r2SCAN meta-GGA run on orthorhombic MnRh₆Al₅ (#65) finished: electric field gradient Vzz at Mn = -0.34 ×10²¹ V/m², asymmetry parameter of the electric field gradient at Mn = 0.29, Mn quadrupolar coupling magnitude = 2.73 MHz, position of the highest-frequency peak in the manganese NQR spectrum = 0.806 MHz
r2SCAN meta-GGA run on orthorhombic Rb₂SnO₂S (#63) finished: electric field gradient Vzz at Rb = -2.35 ×10²¹ V/m², asymmetry parameter of the electric field gradient at Rb = 0.88, Rb quadrupolar coupling magnitude = 7.58 MHz, position of the highest-frequency peak in the rubidium NQR spectrum = 4.26 MHz, electric field gradient Vzz at Sn = -4.36 ×10²¹ V/m², asymmetry parameter of the electric field gradient at Sn = 0.09
r2SCAN+rVV10 run on monoclinic CaLa₂Se₄ (#10) finished: electric field gradient Vzz at Ca = -1.24 ×10²¹ V/m², asymmetry parameter of the electric field gradient at Ca = 0.18, Ca quadrupolar coupling magnitude = 1.22 MHz, position of the highest-frequency peak in the calcium NQR spectrum = 0.261 MHz
r2SCAN meta-GGA run on monoclinic K₂CdP₂O₇ (#15) finished: electric field gradient Vzz at K = -1.34 ×10²¹ V/m², asymmetry parameter of the electric field gradient at K = 0.72, K quadrupolar coupling magnitude = 1.95 MHz, position of the highest-frequency peak in the potassium NQR spectrum = 1.06 MHz, electric field gradient Vzz at Cd = 4.45 ×10²¹ V/m², asymmetry parameter of the electric field gradient at Cd = 0.25
r2SCAN+rVV10 run on monoclinic C₁₂H₁₁N₂O₈V (#11) finished: electric field gradient Vzz at V = 6.11 ×10²¹ V/m², asymmetry parameter of the electric field gradient at V = 0.05, V quadrupolar coupling magnitude = 7.68 MHz, position of the highest-frequency peak in the vanadium NQR spectrum = 1.65 MHz
r2SCAN meta-GGA run on tetragonal LaAuZn₂In (#119) finished: electric field gradient Vzz at La = 3.85 ×10²¹ V/m², asymmetry parameter of the electric field gradient at La = 0.00, La quadrupolar coupling magnitude = 19.2 MHz, position of the highest-frequency peak in the lanthanum NQR spectrum = 4.11 MHz, electric field gradient Vzz at Zn = 0.67 ×10²¹ V/m²
r2SCAN+U run on trigonal BaCoRuO₆ (#149) finished: electric field gradient Vzz at O = 4.47 ×10²¹ V/m², asymmetry parameter of the electric field gradient at O = 0.96, O quadrupolar coupling magnitude = 2.77 MHz, position of the highest-frequency peak in the oxygen NQR spectrum = 0.737 MHz
r2SCAN meta-GGA run on orthorhombic Nd₂NCl₃ (#60) finished: electric field gradient Vzz at N = -0.91 ×10²¹ V/m², asymmetry parameter of the electric field gradient at N = 0.43, N quadrupolar coupling magnitude = 0.452 MHz, position of the highest-frequency peak in the nitrogen NQR spectrum = 0.388 MHz
r2SCAN+rVV10 run on orthorhombic CsBa₂US₅ (#71) finished: electric field gradient Vzz at Cs = 7.43 ×10²¹ V/m², asymmetry parameter of the electric field gradient at Cs = 0.18, Cs quadrupolar coupling magnitude = 0.616 MHz, position of the highest-frequency peak in the cesium NQR spectrum = 0.132 MHz, electric field gradient Vzz at Ba = -5.84 ×10²¹ V/m², asymmetry parameter of the electric field gradient at Ba = 0.57
r2SCAN meta-GGA run on orthorhombic RhZnIn (#63) finished: electric field gradient Vzz at In = 11.0 ×10²¹ V/m², asymmetry parameter of the electric field gradient at In = 0.18, In quadrupolar coupling magnitude = 206 MHz, position of the highest-frequency peak in the indium NQR spectrum = 34.3 MHz
r2SCAN meta-GGA run on Gd3(BO3)S3 (P-1) finished: electric field gradient Vzz at B = 2.73 ×10²¹ V/m², asymmetry parameter of the electric field gradient at B = 0.03, B quadrupolar coupling magnitude = 2.68 MHz, position of the highest-frequency peak in the boron NQR spectrum = 1.34 MHz
r2SCAN+rVV10 run on hexagonal RaCaAs₂ (#187) finished: electric field gradient Vzz at As = 31.1 ×10²¹ V/m², asymmetry parameter of the electric field gradient at As = 0.00, As quadrupolar coupling magnitude = 234 MHz, position of the highest-frequency peak in the arsenic NQR spectrum = 117 MHz
r2SCAN meta-GGA run on Sr2RhAuIn4 (Amm2) finished: electric field gradient Vzz at Rh = 5.00 ×10²¹ V/m²
r2SCAN meta-GGA run on MoPd4Cu (Pmmm) finished: electric field gradient Vzz at Mo = 4.33 ×10²¹ V/m², asymmetry parameter of the electric field gradient at Mo = 0.20, Mo quadrupolar coupling magnitude = 2.30 MHz, position of the highest-frequency peak in the molybdenum NQR spectrum = 0.685 MHz, electric field gradient Vzz at Cu = 0.94 ×10²¹ V/m², asymmetry parameter of the electric field gradient at Cu = 0.78
r2SCAN meta-GGA run on ThCr2Si2-type SrPd₂Sb₂ finished: electric field gradient Vzz at Sr = -1.02 ×10²¹ V/m², asymmetry parameter of the electric field gradient at Sr = 0.00, Sr quadrupolar coupling magnitude = 7.52 MHz, position of the highest-frequency peak in the strontium NQR spectrum = 1.25 MHz, electric field gradient Vzz at Pd = 0.84 ×10²¹ V/m², asymmetry parameter of the electric field gradient at Pd = 0.00
r2SCAN meta-GGA run on cubic Ba₂ZnRuO₆ (#225) finished: electric field gradient Vzz at Ba = 0.00 ×10²¹ V/m², electric field gradient Vzz at Zn = 0.00 ×10²¹ V/m², electric field gradient Vzz at Ru = 0.00 ×10²¹ V/m², electric field gradient Vzz at O = 7.30 ×10²¹ V/m², asymmetry parameter of the electric field gradient at O = 0.00, O quadrupolar coupling magnitude = 4.52 MHz
r2SCAN+rVV10 run on orthorhombic FrMnCmSe₃ (#63) finished: electric field gradient Vzz at Fr = 13.8 ×10²¹ V/m², asymmetry parameter of the electric field gradient at Fr = 0.35, electric field gradient Vzz at Mn = -3.56 ×10²¹ V/m², asymmetry parameter of the electric field gradient at Mn = 0.28, Mn quadrupolar coupling magnitude = 28.4 MHz, position of the highest-frequency peak in the manganese NQR spectrum = 8.39 MHz
r2SCAN meta-GGA run on rhombohedral RhTi₃Te₆ (#148) finished: electric field gradient Vzz at Rh = -0.16 ×10²¹ V/m², asymmetry parameter of the electric field gradient at Rh = 0.00, electric field gradient Vzz at Te = 16.4 ×10²¹ V/m², asymmetry parameter of the electric field gradient at Te = 0.05
r2SCAN meta-GGA run on orthorhombic LaGaN (#63) finished: electric field gradient Vzz at La = 7.08 ×10²¹ V/m², asymmetry parameter of the electric field gradient at La = 0.07, La quadrupolar coupling magnitude = 35.3 MHz, position of the highest-frequency peak in the lanthanum NQR spectrum = 7.56 MHz, electric field gradient Vzz at Ga = 10.4 ×10²¹ V/m², asymmetry parameter of the electric field gradient at Ga = 0.14
r2SCAN meta-GGA run on monoclinic In₄Ga₃Sn₂ (#15) finished: electric field gradient Vzz at Sn = 4.80 ×10²¹ V/m², asymmetry parameter of the electric field gradient at Sn = 0.94
r2SCAN meta-GGA run on cubic Ca₃GaN (#221) finished: electric field gradient Vzz at Ca = -9.01 ×10²¹ V/m², asymmetry parameter of the electric field gradient at Ca = 0.00, Ca quadrupolar coupling magnitude = 8.89 MHz, position of the highest-frequency peak in the calcium NQR spectrum = 1.91 MHz, electric field gradient Vzz at Ga = 0.00 ×10²¹ V/m², electric field gradient Vzz at N = 0.00 ×10²¹ V/m²
r2SCAN meta-GGA run on trigonal BaGaSnH (#156) finished: electric field gradient Vzz at Ba = 4.74 ×10²¹ V/m², asymmetry parameter of the electric field gradient at Ba = 0.00, Ba quadrupolar coupling magnitude = 27.1 MHz, position of the highest-frequency peak in the barium NQR spectrum = 13.5 MHz, electric field gradient Vzz at Ga = 2.51 ×10²¹ V/m², asymmetry parameter of the electric field gradient at Ga = 0.00
r2SCAN meta-GGA run on monoclinic IrPdGe₂ (#11) finished: electric field gradient Vzz at Pd = -5.13 ×10²¹ V/m², asymmetry parameter of the electric field gradient at Pd = 0.84, Pd quadrupolar coupling magnitude = 81.9 MHz, position of the highest-frequency peak in the palladium NQR spectrum = 22.2 MHz
r2SCAN+rVV10 run on C8H10Cl3PTi (P-1) finished: electric field gradient Vzz at Ti = 1.32 ×10²¹ V/m², asymmetry parameter of the electric field gradient at Ti = 0.69, Ti quadrupolar coupling magnitude = 7.91 MHz, position of the highest-frequency peak in the titanium NQR spectrum = 1.61 MHz, electric field gradient Vzz at P = -10.1 ×10²¹ V/m², asymmetry parameter of the electric field gradient at P = 0.16